Crystal  Symmetry  Theory  Result
Ge$_2$MoV$_2$  P4/mbm  PET-OMAD-S (machine-learned potential)  elastic stiffness constant C$_{44}$ 103.6 GPa; Poisson's ratio (Voigt–Reuss–Hill average) 0.322; polycrystalline longitudinal sound velocity 5.839 km s⁻¹; transverse elastic wave velocity in the polycrystal 2.994 km s⁻¹; elastic Debye temperature θ$_D$ 413.3 K
GaPt$_6$Ta  P4/mmm  PET-MAD-S 1.6 (machine-learned potential)  elastic stiffness constant C$_{44}$ 93.32 GPa; Poisson's ratio (Voigt–Reuss–Hill average) 0.310; polycrystalline longitudinal sound velocity 4.017 km s⁻¹; transverse elastic wave velocity in the polycrystal 2.107 km s⁻¹; elastic Debye temperature θ$_D$ 282.3 K
Cu$_3$MoTi$_4$  P4/mmm  SevenNet-l3i5 (machine-learned potential)  elastic stiffness constant C$_{44}$ 50.39 GPa; Poisson's ratio (Voigt–Reuss–Hill average) 0.377; polycrystalline longitudinal sound velocity 5.097 km s⁻¹; transverse elastic wave velocity in the polycrystal 2.267 km s⁻¹; elastic Debye temperature θ$_D$ 308.9 K
B$_2$Ir$_2$Pb  I4/mmm  PET-OMAD-S (machine-learned potential)  elastic stiffness constant C$_{44}$ 0.84 GPa; Poisson's ratio (Voigt–Reuss–Hill average) 0.448
Ni$_2$P  Fm-3m  r2SCAN  elastic stiffness constant C$_{44}$ 87.83 GPa; Poisson's ratio (Voigt–Reuss–Hill average) 0.353; polycrystalline longitudinal sound velocity 6.378 km s⁻¹; transverse elastic wave velocity in the polycrystal 3.043 km s⁻¹; elastic Debye temperature θ$_D$ 448.5 K
AlCa$_2$Cu$_3$  P6$_3$/mmc  PET-MAD-S 1.6 (machine-learned potential)  elastic stiffness constant C$_{44}$ 21.33 GPa; Γ-point frequency of the computational cell's topmost phonon branch 260.8 cm⁻¹; Poisson's ratio (Voigt–Reuss–Hill average) 0.304; polycrystalline longitudinal sound velocity 4.529 km s⁻¹; transverse elastic wave velocity in the polycrystal 2.403 km s⁻¹; elastic Debye temperature θ$_D$ 304.6 K
HfMn$_2$Ta  P4/mmm  PET-OMat-S (machine-learned potential)  elastic stiffness constant C$_{44}$ 52.51 GPa; Poisson's ratio (Voigt–Reuss–Hill average) 0.328; polycrystalline longitudinal sound velocity 4.626 km s⁻¹; transverse elastic wave velocity in the polycrystal 2.340 km s⁻¹; elastic Debye temperature θ$_D$ 316.6 K
MgLa2SiO6  R-3  PBEsol  elastic stiffness constant C$_{44}$ 85.94 GPa